{"compound": "Ti₆Si₂B", "space_group": "P6̄2m, No. 189", "system": "(101̄0) face, top layer Ti, then Si", "method": "r2SCAN", "E_surf [J m-2]": 2.65}
{"compound": "YB₂C₃", "space_group": "Cmmm, No. 65", "system": "(001) face", "method": "r2SCAN", "E_surf [J m-2]": 1.62}
{"compound": "YZn₁₁Al", "space_group": "Imm2, No. 44", "system": "(001) face", "method": "r2SCAN", "E_surf [J m-2]": 1.13}
{"compound": "IrAl₃", "space_group": "P6₃/mmc, No. 194", "system": "(112̄0) face", "method": "r2SCAN", "E_surf [J m-2]": 1.37}
{"compound": "BaRh₂Ge₄S₆", "space_group": "Pbca, No. 61", "system": "(001) face, top layer GeS, then Ge", "method": "r2SCAN", "E_surf [J m-2]": 0.72}
{"compound": "YPt₂Be₂", "space_group": "I4/mmm, No. 139", "system": "(001) face", "method": "LDA", "E_surf [J m-2]": 1.84}
{"compound": "Sr₅Bi₂O₂", "space_group": "Ima2, No. 46", "system": "(010) face", "method": "r2SCAN", "E_surf [J m-2]": 0.62}
{"compound": "Nb6OsAl", "space_group": "Pm-3", "system": "(211) surface", "method": "r2SCAN", "E_surf [J m-2]": 2.64}
{"compound": "Zn₉Be₂Mn₂As₂Te₁₀", "space_group": "P4₂/nmc, No. 137", "system": "(100) face", "method": "r2SCAN+rVV10", "E_surf [J m-2]": 0.54}
{"compound": "tristrontium tungstate", "space_group": "R3̄, No. 148", "system": "(112̄3) face", "method": "r2SCAN", "remark": "may be polar", "E_surf [J m-2]": 0.99}
{"compound": "SrTi₂O₅", "space_group": "Pnma, No. 62", "system": "(100) face", "method": "r2SCAN", "E_surf [J m-2]": 0.78}
{"compound": "Zr₂Al", "space_group": "I4/mcm, No. 140", "system": "(201) face", "method": "r2SCAN", "E_surf [J m-2]": 1.92}
{"compound": "BaAg₄Te₃", "space_group": "P4/mmm, No. 123", "system": "(100) face, top layer half a layer of Ag₂Te₂, then BaAg₂Te", "method": "r2SCAN+rVV10", "E_surf [J m-2]": 0.42}
{"compound": "Mn₅GeSi₂", "space_group": "Amm2, No. 38", "system": "(010) face", "method": "r2SCAN", "E_surf [J m-2]": 1.72}
{"compound": "C6H14N4", "space_group": "C2/c", "system": "(10-1) surface", "method": "r2SCAN+rVV10", "E_surf [J m-2]": 0.17}